[DFT (r2SCAN)] tetragonal Ga2AuSc2 [P4/mbm], (110)-oriented surface, terminated by Ga over Sc and, on the other side, terminated by Sc2Ga2 over Ga: mean surface energy γ = 1.60 J/m², mean tensile surface stress τ (in-plane average) = 1.0 N/m
[hybrid DFT (HSE06)] orthorhombic URb2F6 [Cmcm]: theoretical E_gap = 3.43 eV
[r2SCAN+rVV10] orthorhombic ScMnRbTe3 [Cmcm]: effective mass of electrons = 1.50 m0
[PET-OMAD-S (machine-learned potential)] beta-PbLi, substitutional Ag impurity at the Pb site (AgPb), site fraction 1/16: ΔE_sub = 0.27 eV
[r2SCAN+rVV10] Y2SbTe [R3m]: lightness (L*) = 62, CIE 1976 a* coordinate = -2, b* = -8, chroma C* = 8
[DFT (r2SCAN)] orthorhombic Pd3Li2O4 [Immm]: n-type DOS effective mass = 5.8 m0, effective density of states in the conduction band at 300 K = 3.5e+20 cm⁻³, gap to the next-higher conduction band = 0.25 eV, effective mass (holes) = 0.72 m0, m_h* (DOS) = 2.3 m0, valence-band effective DOS at 300 K = 9e+19 cm⁻³
[r2SCAN+rVV10] orthorhombic UAgCsTe3 [Cmcm]: principal EFG component V_zz at the Cs site = 3.88 ×10²¹ V/m², asymmetry parameter η of the Cs EFG tensor = 0.19, Cs quadrupolar coupling magnitude = 0.322 MHz, highest ν_NQR(Cs) = 0.069 MHz, principal EFG component V_zz at the Ag site = -1.71 ×10²¹ V/m², asymmetry parameter η of the Ag EFG tensor = 0.57
[DFT (r2SCAN)] tetragonal Cu4CaP3 [P4/mmm]: ε′(633 nm) = 6.7, imaginary part of the dielectric constant at a wavelength of 633 nm = 8.3
[DFT (r2SCAN)] orthorhombic Zn5CuSc2 [Cmcm]: formation energy = -0.26 eV per atom
[r2SCAN and r2SCAN+rVV10] monoclinic ZnN2H4Te [P21]: index of refraction (polarization at polar angle 1° from z, azimuth 0° from x) = 1.919, n (E ∥ b) = 2.192, index of refraction (polarization at polar angle 89° from z, azimuth 180° from x) = 2.278
[DFT (r2SCAN)] trigonal SnB2O3F2 [P31m]: electron occupation of the 5s subshell per tin atom = 1.8, occupied Sn 5s band center relative to the valence band maximum = -3.03 eV, electron occupation of the 5p subshell per tin atom = 0.9, occupied Sn 5p band center relative to the valence band maximum = -3.37 eV, electron occupation of the 2p subshell per boron atom = 1.0, occupied B 2p band center relative to the valence band maximum = -6.64 eV
[r2SCAN shifted to the HSE06 gap] NaLiSnO3 [C2/m]: direct-transition absorption onset at α = 1 × 10⁴ cm⁻¹ = 5.01 eV, theoretical blueshift of the absorption onset from the bandgap = 0.25 eV, direct-transition absorption onset at α = 10 × 10⁴ cm⁻¹ = 5.44 eV, α at 589 nm (direct transitions only) = 0.00 per μm, ideal PCE at 0.5 μm absorber thickness (direct transitions only) = 0.0 %
[DFT (r2SCAN)] monoclinic BiAgCaS3 [P21/m]: mean polar LO phonon energy = 29 meV
[r2SCAN+U] monoclinic Pu2InKCl8 [P2/m]: mean atomic volume = 33.8 A^3/atom
[r2SCAN+U] CoCrO4H2 [P-3m1]: energy above the convex hull = 24 meV/atom, density = 4.58 g cm⁻³
[DD-PBE0] tetragonal AlNaSe2 [I-42d]: theoretical min. direct gap = 4.248 eV